First-principles data

trigonal NaIrAsO6 (space group #163); DFT-r2SCAN; average volume per atom 12.3 Å^3/atom
La2Ni4CuAs3 (space group P-4m2); DFT-r2SCAN; average interband ε₂ between 800 and 2500 nm 29
orthorhombic Ba8AgAu2N (space group #65); DFT-r2SCAN; density of electronic states at εF 0.87 per eV per atom
Sn2GeI6 (space group P-31m); r2SCAN+rVV10; computed bandgap in the monolayer limit 2.27 eV; computed minimum vertical band gap of the free-standing layer 2.42 eV; computed monolayer band gap with spin-orbit coupling 2.14 eV
monoclinic La4Ga2Sn5 (space group #10); r2SCAN+rVV10; average volume per atom 28.3 Å^3/atom
Zr2GaC MAX phase; DFT-r2SCAN (remark: metallic, and in good metals electrons carry most of the heat); κe at 300 K (Wiedemann–Franz, PBEsol) 30 W m⁻¹ K⁻¹; K/μ 1.44; longitudinal wave velocity 6.38 km s⁻¹; vt 3.83 km s⁻¹; average sound velocity 4.24 km s⁻¹; characteristic Debye temperature Θ 491 K; minimal lattice thermal conductivity (k_min) 1.2 W m⁻¹ K⁻¹
trigonal Ni5Ir10Au3 (space group #164), (0001)-oriented surface; DFT-r2SCAN; r2SCAN-calculated hydrogen adsorption energy ΔE_H 0.39 eV; r2SCAN-calculated oxygen adsorption energy ΔE_O 3.11 eV; hydrogen adsorption energy minus oxygen adsorption energy with the r2SCAN meta-GGA functional -2.72 eV
orthorhombic Sc3InO2 (space group #59), Ge dopant on an In site, 1 of 4 replaced; DFT-r2SCAN; substitutional energy 0.05 eV
trigonal RaCd2Sb2 (space group #164), (10-11)-oriented surface, d_slab = 11.1 Å; HISS+SOC (remark: doubtful: it includes the strain energy of another functional's geometry); surface formation energy 0.29 J m-2
hexagonal Sm3WO6(BO3) (space group #173); DFT-r2SCAN; electric field gradient Vzz at W -26.8 ×10²¹ V/m²; tungsten electric field gradient (EFG) asymmetry parameter 0.00; electric field gradient Vzz at B 2.73 ×10²¹ V/m²; boron electric field gradient (EFG) asymmetry parameter 0.00; magnitude of CQ(B) 2.68 MHz; highest-frequency B NQR line 1.34 MHz
monoclinic YZr2Zn9 (space group #12), Na dopant on a Zr site, 1 of 6 replaced; DFT-PBEsol; N(E) within ~0.4 eV of EF 0.568 states/eV per atom
tetragonal Ba2AuZn3In4 (space group #115); DFT-r2SCAN; 5s-projected electron count per In site in the occupied bands 1.5; occupied In 5s band centre relative to EF -5.35 eV; 5p-projected electron count per In site in the occupied bands 2.8; occupied In 5p band centre relative to EF -2.26 eV
Y2ScCu4Ge2Si2 (space group Immm); DFT-r2SCAN; average net Bader charge per Y atom 1.66 e; average net Bader charge per Sc atom 1.57 e; average net Bader charge per Cu atom -0.30 e; average net Bader charge per Ge atom -1.19 e; average net Bader charge per Si atom -0.64 e
orthorhombic ScCoB2 (space group #62); DFT-r2SCAN; formation energy from the elements -0.66 eV per atom
metanatrolite (Na2Al2Si3O10) (space group C2); DFT-r2SCAN; average net Bader charge per Na atom 0.91 e; average net Bader charge per Al atom 2.58 e; average net Bader charge per Si atom 3.33 e; average net Bader charge per O atom -1.70 e
orthorhombic ordered Sr0.75Ca0.25CuO2 (space group #47); DFT-HSE06; computed band gap Eg 2.18 eV
Sc2Au4Zn3 (space group C2/m); DFT-r2SCAN; density of electronic states at εF 0.45 per eV per atom
rhombohedral ordered Ge1.5Si1.5C2 (space group #160), at a pressure of 2 GPa; DFT (LDA); N(E) within ~0.2 eV of EF 0.210 states/eV per atom
cubic Fe2VSn (space group #225); DFT-r2SCAN; partial DOS of Fe 3d states at EF per eV and Fe atom 0.58; partial DOS of V 3d states at EF per eV and V atom 0.49; partial DOS of Sn 5s states at EF per eV and Sn atom 0.010; partial DOS of Sn 5p states at EF per eV and Sn atom 0.12
orthorhombic Hf3NiIr2ZnAl2 (space group #38); DFT-r2SCAN; 3d-projected electron count per Zn site in the occupied bands 9.9; occupied Zn 3d band centre relative to EF -7.21 eV; 3p-projected electron count per Al site in the occupied bands 2.4; occupied Al 3p band centre relative to EF -3.30 eV
SmBr3 (space group Cmcm); r2SCAN+rVV10 (remark: 4f levels left out); band gap pressure coefficient -138 meV/GPa; computed volume deformation potential of the band gap aV 3.08 eV; computed direct band gap deformation potential ∂Eg,dir/∂ln V 1.84 eV; bulk modulus of elasticity 22.3 GPa
monoclinic TiP4O12 (space group #15); DFT-r2SCAN; valence-band hole effective mass at an angle of 9° to c 23 m₀; mh* along b 48 m₀
Ca4GaSnN2 (space group Amm2); DFT-r2SCAN (remark: metallic, and in good metals electrons carry most of the heat); K/μ 1.44; longitudinal wave velocity 5.26 km s⁻¹; vt 3.15 km s⁻¹; average sound velocity 3.49 km s⁻¹; characteristic Debye temperature Θ 377 K; minimal lattice thermal conductivity (k_min) 0.85 W m⁻¹ K⁻¹
orthorhombic Ba2RuN3 (space group #64); DFT-r2SCAN; bulk resistivity times mean free path along the axis where the product is largest 91.7 ×10⁻¹⁶ Ω m²; degree of transport spin polarisation 1 %
trigonal Ba3PbTa2O9 (space group #164); DFT-HSE06; computed band gap Eg 3.78 eV
wurtzite cadmium selenide (space group #186); the study of doping limits (r2SCAN+rVV10, against HSE06's band edges); n-type doping limit below the conduction band minimum -0.86 eV; E_pin(p-type) − E_VBM -0.22 eV; doping limit (lesser of n-type and p-type) -0.86 eV
tetragonal K2MgSiSe4 (space group #121); r2SCAN + SOC; valence-band spin-orbit splitting ΔSO 0.20 eV; valence-band spin-splitting energy 0.00 meV; CB spin splitting 0.00 meV
orthorhombic Mg2GaPN4 (space group #31), hole carriers; HSE06 + SOC; Seebeck coefficient S at T = 900 K and doping concentration 1e+18 cm⁻³ 768 μV K⁻¹; Seebeck coefficient S at T = 900 K and doping concentration 1e+19 cm⁻³ 570 μV K⁻¹; Seebeck coefficient S at T = 900 K and doping concentration 1e+20 cm⁻³ 371 μV K⁻¹; Seebeck coefficient S at T = 900 K and doping concentration 1e+21 cm⁻³ 175 μV K⁻¹
orthorhombic ordered K2ZnSn0.5Si0.5 (space group #38); DFT-r2SCAN; electric field gradient Vzz at Zn -13.8 ×10²¹ V/m²; zinc electric field gradient (EFG) asymmetry parameter 0.25; magnitude of CQ(Zn) 40.7 MHz; highest-frequency Zn NQR line 12.1 MHz; electric field gradient Vzz at Sn -1.62 ×10²¹ V/m²; tin electric field gradient (EFG) asymmetry parameter 0.32
tetragonal LaIrC (space group #131); DFT-r2SCAN; shear modulus of elasticity 47.5 GPa; E-modulus 128 GPa; Poisson's ratio (μ) 0.35; volumetric mass density 9.94 g/cm^3; bulk modulus of elasticity 134 GPa; elastic anisotropy (universal index) 6.5
monoclinic dysprosia (space group #12); DFT-r2SCAN; temperature derivative of the conduction band minimum energy at 300 K without thermal expansion -0.34 meV/K; CBM ZPR (fixed lattice) -229 meV; electron–phonon renormalisation of the conduction band minimum at 300 K with fixed lattice parameters -281 meV
tetragonal CuYTe2 (space group #122), using the CuInTe2 cell parameters; HISS; computed smallest valence-to-conduction band gap at the same k-point 2.269 eV